r2SCAN+U gives ZnNi9O10 (P-1) an elastic tensor component C45 of 2.4 GPa, an elastic tensor component C46 of 9.3 GPa and an elastic tensor component C56 of -4.5 GPa.

r2SCAN meta-GGA predicts that Ga4 Ni1 Sm1 (Cmcm, no. 63) has an elastic tensor component C44 of 43.0 GPa, an elastic tensor component C55 of 70.3 GPa and an elastic tensor component C66 of 51.9 GPa.

r2SCAN meta-GGA predicts that Ca2Au3 (P4/mbm) (remark: elastically unstable) has an elastic tensor component C11 of 61.8 GPa, an elastic tensor component C12 of 63.1 GPa, an elastic tensor component C13 of 49.8 GPa, an elastic tensor component C33 of 82.6 GPa, an elastic tensor component C44 of 31.7 GPa and an elastic tensor component C66 of 25.9 GPa.

r2SCAN meta-GGA gives ScTaIr2Sb2 (Pmn21) an elastic tensor component C11 of 269 GPa, an elastic tensor component C12 of 104 GPa, an elastic tensor component C13 of 119 GPa, an elastic tensor component C22 of 259 GPa, an elastic tensor component C23 of 116 GPa and an elastic tensor component C33 of 255 GPa.

r2SCAN meta-GGA gives B2 Pd5 (C2/c, no. 15) an elastic tensor component C46 of -0.6 GPa.

r2SCAN meta-GGA predicts that Ga2 Sn2 Sr3 (Immm, no. 71) has an elastic tensor component C11 of 96.9 GPa, an elastic tensor component C12 of 16.3 GPa, an elastic tensor component C13 of 21.1 GPa, an elastic tensor component C22 of 71.8 GPa, an elastic tensor component C23 of 17.7 GPa and an elastic tensor component C33 of 83.9 GPa.

r2SCAN meta-GGA predicts that SrCaMg2Au4 (R-3m) has an elastic tensor component C11 of 103 GPa, an elastic tensor component C12 of 49.4 GPa, an elastic tensor component C13 of 33.0 GPa, an elastic tensor component C33 of 54.9 GPa, an elastic tensor component C44 of 21.8 GPa and an elastic tensor component C14 of -3.2 GPa.

r2SCAN+rVV10 gives C8H22CeCl3O3 (P-1, no. 2) an elastic tensor component C45 of -0.4 GPa, an elastic tensor component C46 of -1.0 GPa and an elastic tensor component C56 of 0.9 GPa.

r2SCAN meta-GGA predicts that NiZnGa2 (Cmcm) has an elastic tensor component C44 of 45.2 GPa, an elastic tensor component C55 of 75.9 GPa and an elastic tensor component C66 of 69.1 GPa.

r2SCAN meta-GGA gives Al1 Cu2 F6 (Pnnm, no. 58) an elastic tensor component C11 of 52.9 GPa, an elastic tensor component C12 of 24.8 GPa, an elastic tensor component C13 of 58.1 GPa, an elastic tensor component C22 of 88.0 GPa, an elastic tensor component C23 of 46.8 GPa and an elastic tensor component C33 of 140 GPa.

r2SCAN meta-GGA gives Ag1 Ca1 Pt1 (Imma, no. 74) an elastic tensor component C11 of 150 GPa, an elastic tensor component C12 of 59.5 GPa, an elastic tensor component C13 of 89.2 GPa, an elastic tensor component C22 of 176 GPa, an elastic tensor component C23 of 76.4 GPa and an elastic tensor component C33 of 142 GPa.

r2SCAN+rVV10 gives Y4Bi3 (I-43d) an elastic tensor component C11 of 119 GPa, an elastic tensor component C12 of 36.6 GPa and an elastic tensor component C44 of 25.7 GPa.

r2SCAN meta-GGA gives Pt1 Yb1 Zn1 (Pnma, no. 62) an elastic tensor component C44 of 51.4 GPa, an elastic tensor component C55 of 30.8 GPa and an elastic tensor component C66 of 33.7 GPa.

r2SCAN meta-GGA predicts that beta-MgPd3 (Pm-3m, no. 221) has an elastic tensor component C11 of 169 GPa, an elastic tensor component C12 of 131 GPa and an elastic tensor component C44 of 66.4 GPa.

r2SCAN meta-GGA predicts that Al2 In4 Sr3 (C2/m, no. 12) has an elastic tensor component C46 of -5.7 GPa.

r2SCAN meta-GGA predicts that Cu2 La1 Rh3 (P6/mmm, no. 191) has an elastic tensor component C11 of 237 GPa, an elastic tensor component C12 of 130 GPa, an elastic tensor component C13 of 103 GPa, an elastic tensor component C33 of 247 GPa and an elastic tensor component C44 of 64.1 GPa.

r2SCAN meta-GGA predicts that LaCOB (Cm, no. 8) has an elastic tensor component C11 of 159 GPa, an elastic tensor component C12 of 69.2 GPa, an elastic tensor component C13 of 84.0 GPa, an elastic tensor component C22 of 165 GPa, an elastic tensor component C23 of 67.2 GPa and an elastic tensor component C33 of 160 GPa.

r2SCAN meta-GGA predicts that Al4 Cu5 Zn1 (P4/mmm, no. 123) has an elastic tensor component C11 of 141 GPa, an elastic tensor component C12 of 132 GPa, an elastic tensor component C13 of 138 GPa, an elastic tensor component C33 of 140 GPa, an elastic tensor component C44 of 95.0 GPa and an elastic tensor component C66 of 77.5 GPa.

r2SCAN meta-GGA predicts that Ca2 Cu1 F8 (C2/m, no. 12) has an elastic tensor component C46 of 9.2 GPa.

r2SCAN meta-GGA gives Ir2 Mg3 Sr4 (C2/m, no. 12) an elastic tensor component C44 of 17.5 GPa, an elastic tensor component C55 of 11.7 GPa, an elastic tensor component C66 of 25.6 GPa, an elastic tensor component C15 of -2.2 GPa, an elastic tensor component C25 of -4.1 GPa and an elastic tensor component C35 of 2.8 GPa.

r2SCAN meta-GGA gives orthorhombic MnFeP (Pnma, no. 62) an elastic tensor component C44 of 138 GPa, an elastic tensor component C55 of 117 GPa and an elastic tensor component C66 of 106 GPa.

r2SCAN+U gives Mg2MnO4 (Cmmm) an elastic tensor component C44 of 102 GPa, an elastic tensor component C55 of 77.3 GPa and an elastic tensor component C66 of 91.3 GPa.

r2SCAN+rVV10 gives C12H8MoN2O4Zn (P2_1/m, no. 11) (remark: elastically unstable) an elastic tensor component C44 of 4.0 GPa, an elastic tensor component C55 of 18.2 GPa, an elastic tensor component C66 of 2.0 GPa, an elastic tensor component C15 of -3.6 GPa, an elastic tensor component C25 of -0.2 GPa and an elastic tensor component C35 of 7.3 GPa.

r2SCAN+rVV10 predicts that Mn2TiTe6 (C2/m) has an elastic tensor component C11 of 38.9 GPa, an elastic tensor component C12 of 16.9 GPa, an elastic tensor component C13 of 26.0 GPa, an elastic tensor component C22 of 68.8 GPa, an elastic tensor component C23 of 17.1 GPa and an elastic tensor component C33 of 45.4 GPa.